DFT results

According to r2SCAN+rVV10, CaLa2O2 (I4/mmm) has a real part of the dielectric constant at a wavelength of 633 nm of -1.2 and an imaginary part of the dielectric function at 633 nm of 3.3.

At the DFT (r2SCAN) level, ordered Ta0.75Nb0.25C (Cmmm) shows a real part of the dielectric constant at a wavelength of 633 nm of -8.3 and an imaginary part of the dielectric function at 633 nm of 9.3.

According to DFT (r2SCAN), TbIrSi3 (I4mm) has a real part of the dielectric constant at a wavelength of 633 nm of 0.85 and an imaginary part of the dielectric function at 633 nm of 25.

According to DFT (r2SCAN), Pd3Bi2S2 (C2/m) has a real part of the dielectric constant at a wavelength of 633 nm of 0.08 and an imaginary part of the dielectric function at 633 nm of 18.

At the DFT (r2SCAN) level, ZrRh (Cmcm) shows a real part of the dielectric constant at a wavelength of 633 nm of 1.2 and an imaginary part of the dielectric function at 633 nm of 23.

At the DFT (r2SCAN) level, Ca4ZrTa3N8 (R-3m) shows a real part of the dielectric constant at a wavelength of 633 nm of 3.6 and an imaginary part of the dielectric function at 633 nm of 2.4.

According to DFT (r2SCAN), ErPt3Al5 (Pnma) has a real part of the dielectric constant at a wavelength of 633 nm of -8.7 and an imaginary part of the dielectric function at 633 nm of 15.

According to DFT (r2SCAN), AgPdTe (F-43m) has a real part of the dielectric constant at a wavelength of 633 nm of 1.4 and an imaginary part of the dielectric function at 633 nm of 2.5.